Simulation summary

| Compound | Space group | Functional | Result |
|---|---|---|---|
| Ba3La4O9 | R3 | HSE06 | volume of the conventional unit cell (hexagonal axes) 943.2 Å³; number of formula units Z 3 |
| KCu3S2 | C2/m | PBE0 | conventional cell volume (Z = 4) 439.9 Å³; volume per atom 18.33 Å³ |
| BaPdSe | Cmcm | r2SCANh | cell volume 334.1 Å³; number of atoms in the cell 12 |
| TaWMo2 | P2/m | revPBE | unit cell volume (4 atoms) 66.35 Å³ |